According to DFT (r2SCAN), the Nd-Ni-Sn compound NdNi₂Sn₂ (I4/mmm) (remark: 4f levels left out) has an energy above the convex hull of 49 meV atom⁻¹, a Fermi-level density of states of 0.67 per eV per atom, a bare linear specific-heat coefficient γb of 7.90 mJ/(mol K²), a density ρ of 8.20 g/cm3 and a formation energy with SOC of -0.497 eV per atom. At the DFT (r2SCAN) level, Y₂Sc₃S₆ (yttrium scandium sulfide) (C2/m) shows an energy above the convex hull of 3 meV atom⁻¹, a crystal binding energy relative to isolated atoms of 5.73 eV per atom, a Fermi-level density of states of 0.42 per eV per atom, a bare linear specific-heat coefficient γb of 11.0 mJ/(mol K²) and a density ρ of 3.69 g/cm3. According to DFT (r2SCAN), CaCuF₅ (calcium copper fluoride) (C2/c) has a constant-volume heat capacity at 50 K of 28.7 J/(mol K), a constant-volume heat capacity at 100 K of 72.1 J/(mol K), a constant-volume heat capacity at 200 K of 124.6 J/(mol K), a constant-volume heat capacity at 298 K of 147.0 J/(mol K), a constant-volume heat capacity at 600 K of 166.6 J/(mol K) and a constant-volume heat capacity at 1000 K of 171.5 J/(mol K). At the DFT (r2SCAN) level, CePr₅N₆ (cerium praseodymium nitride) (C2/m) shows an energy above the convex hull of 0.0 meV atom⁻¹, a Fermi-level density of states of 0.23 per eV per atom, a bare linear specific-heat coefficient γb of 6.6 mJ/(mol K²) and a density ρ of 7.41 g/cm3. At the DFT (r2SCAN) level, the Ti-Pd-Al compound Ti₅Pd₆Al (Immm) shows an energy above the convex hull of 13 meV atom⁻¹, a crystal binding energy relative to isolated atoms of 4.92 eV per atom, a Fermi-level density of states of 0.78 per eV per atom, a bare linear specific-heat coefficient γb of 22.0 mJ/(mol K²) and a density ρ of 8.18 g/cm3. At the PET-OMAD-S (machine-learned potential) level, IrRu3 (P63/mmc) shows a mean linear expansion coefficient α at room temperature of 5.788 ppm/°C, a heat-capacity-weighted average of the mode Grüneisen parameters at room temperature of 2.054, a Cp at room temperature of 93.48 J/(mol K) and an absolute entropy at 298.15 K of 113.28 J/(mol K). According to DFT (r2SCAN), HfVSn (P4/nmm) has an energy above the convex hull of 78 meV atom⁻¹, a crystal binding energy relative to isolated atoms of 5.04 eV per atom, a Fermi-level density of states of 0.48 per eV per atom, a bare linear specific-heat coefficient γb of 3.36 mJ/(mol K²), a density ρ of 9.89 g/cm3 and a formation energy with SOC of -0.276 eV per atom. According to DFT (r2SCAN), half-Heusler DyPtBi (remark: 4f levels left out) has an energy above the convex hull of 0.0 meV atom⁻¹, a Fermi-level density of states of 0.013 per eV per atom, a bare linear specific-heat coefficient γb of 0.09 mJ/(mol K²), a density ρ of 12.59 g/cm3 and a formation energy with SOC of -1.136 eV per atom. According to PBEsol+DMFT, Hf4Cr (I4/m) has a Sommerfeld constant of 17.770 mJ/(mol K²). According to DFT (r2SCAN), the Ba-Rh-Cu compound BaRh₂Cu₃ (Cmcm) has an energy above the convex hull of 38 meV atom⁻¹, a crystal binding energy relative to isolated atoms of 4.16 eV per atom, a Fermi-level density of states of 0.48 per eV per atom, a bare linear specific-heat coefficient γb of 6.84 mJ/(mol K²) and a density ρ of 8.09 g/cm3. According to DFT (r2SCAN), the Zn-Ga-Al compound Zn₂Ga₃Al₂ (Immm) has an energy above the convex hull of 100 meV atom⁻¹, a crystal binding energy relative to isolated atoms of 2.56 eV per atom, a Fermi-level density of states of 0.30 per eV per atom, a bare linear specific-heat coefficient γb of 4.90 mJ/(mol K²) and a density ρ of 5.44 g/cm3. At the DFT (r2SCAN) level, AgCu₂MnSe₄ (silver copper manganese selenide) (I4̄2m) shows a vibrational entropy at 50 K of 63.2 J/(mol K), a vibrational entropy at 100 K of 141.6 J/(mol K), a vibrational entropy at 200 K of 256.0 J/(mol K), a vibrational entropy at 298 K of 330.4 J/(mol K), a vibrational entropy at 600 K of 466.4 J/(mol K) and a vibrational entropy at 1000 K of 567.2 J/(mol K).